Computed values

Compound & Space group & Theory & Result \\
\hline
Ag$_2$Mg(SeO$_3$)$_2$ & #12 & r2SCAN shifted to the HSE06 gap & long-wavelength index of refraction 2.05; high-frequency dielectric constant 4.21; RI at 589 nm 2.11; long-wavelength Δn 0.231; birefringence Δn at 589 nm 0.253; V$_d$ 24 \\
LiBaIrF$_6$ & #149 & r2SCAN shifted to the HSE06 gap+SOC & long-wavelength index of refraction 1.53; high-frequency dielectric constant 2.35; RI at 589 nm 1.54; long-wavelength Δn 0.005; birefringence Δn at 589 nm 0.005; V$_d$ 72 \\
KTlPbSe$_2$ & #12 & r2SCAN+rVV10 shifted to the HSE06 gap & long-wavelength index of refraction 2.85; high-frequency dielectric constant 8.12; RI at 589 nm 3.59; long-wavelength Δn 0.438; birefringence Δn at 589 nm 1.362; absorption threshold for vertical transitions at α = 1 μm⁻¹ 1.52 eV \\
RbHgI & #129 & r2SCAN+rVV10 shifted to the HSE06 gap & long-wavelength index of refraction 2.14; high-frequency dielectric constant 4.60; RI at 589 nm 2.33; long-wavelength Δn 0.063; birefringence Δn at 589 nm 0.129; absorption threshold for vertical transitions at α = 1 μm⁻¹ 2.86 eV \\
Na$_4$BiInO$_6$ & #5 & r2SCAN shifted to the HSE06 gap & long-wavelength index of refraction 1.89; high-frequency dielectric constant 3.56; RI at 589 nm 1.95; long-wavelength Δn 0.053; birefringence Δn at 589 nm 0.059; V$_d$ 17 \\
C$_{12}$H$_{11}$N$_3$O$_2$ & #2 & r2SCAN+rVV10 shifted to the HSE06 gap & long-wavelength index of refraction 1.85; high-frequency dielectric constant 3.44; RI at 589 nm 1.94; long-wavelength Δn 0.654; birefringence Δn at 589 nm 0.811; absorption threshold for vertical transitions at α = 1 μm⁻¹ 3.63 eV \\
CdV2O(PO4)2 & Pnma & r2SCAN+U shifted to the HSE06 gap & long-wavelength index of refraction 1.85; high-frequency dielectric constant 3.43; RI at 589 nm 1.92; long-wavelength Δn 0.095; birefringence Δn at 589 nm 0.132; absorption threshold for vertical transitions at α = 1 μm⁻¹ 2.74 eV \\
Tl$_5$Hg$_2$I$_4$Br$_5$ & #140 & r2SCAN+rVV10 shifted to the HSE06 gap & long-wavelength index of refraction 2.35; high-frequency dielectric constant 5.52; RI at 589 nm 2.53; long-wavelength Δn 0.023; birefringence Δn at 589 nm 0.040; V$_d$ 8.4 \\
Sc(NH$_3$)Cl$_3$ & #2 & r2SCAN+rVV10 shifted to the HSE06 gap & long-wavelength index of refraction 1.75; high-frequency dielectric constant 3.05; RI at 589 nm 1.78; long-wavelength Δn 0.047; birefringence Δn at 589 nm 0.051; V$_d$ 33 \\
C$_{14}$H$_{12}$CdN$_6$O$_6$ & #14 & r2SCAN+rVV10 shifted to the HSE06 gap & long-wavelength index of refraction 1.86; high-frequency dielectric constant 3.45; RI at 589 nm 1.94; long-wavelength Δn 0.303; birefringence Δn at 589 nm 0.350; V$_d$ 12 \\
WMnO₃F₂ & Cmcm & r2SCAN+U shifted to the HSE06 gap & long-wavelength index of refraction 1.89; high-frequency dielectric constant 3.59; RI at 589 nm 1.94; long-wavelength Δn 0.086; birefringence Δn at 589 nm 0.097; V$_d$ 26 \\
Sr2PaScAs4 & P2/m & r2SCAN+rVV10 shifted to the HSE06 gap & long-wavelength index of refraction 3.56; high-frequency dielectric constant 12.7; RI at 589 nm 3.89; long-wavelength Δn 0.352; birefringence Δn at 589 nm 0.770; absorption threshold for vertical transitions at α = 1 μm⁻¹ 0.90 eV \\
Cs$_2$SrCeO$_4$ & #10 & r2SCAN shifted to the HSE06 gap & long-wavelength index of refraction 1.90; high-frequency dielectric constant 3.62; RI at 589 nm 1.95; long-wavelength Δn 0.114; birefringence Δn at 589 nm 0.126; V$_d$ 28 \\
K$_7$CaGd$_2$B$_{15}$O$_{30}$ & #155 & r2SCAN shifted to the HSE06 gap & long-wavelength index of refraction 1.54; high-frequency dielectric constant 2.36; RI at 589 nm 1.55; long-wavelength Δn 0.004; birefringence Δn at 589 nm 0.004; V$_d$ 68 \\
KNa2BO3 & Pmmn & r2SCAN shifted to the HSE06 gap & long-wavelength index of refraction 1.54; high-frequency dielectric constant 2.38; RI at 589 nm 1.56; long-wavelength Δn 0.048; birefringence Δn at 589 nm 0.052; V$_d$ 55 \\
C4H10O6Zn & C2/c & r2SCAN+rVV10 shifted to the HSE06 gap & long-wavelength index of refraction 1.53; high-frequency dielectric constant 2.34; RI at 589 nm 1.54; long-wavelength Δn 0.103; birefringence Δn at 589 nm 0.108; V$_d$ 66 \\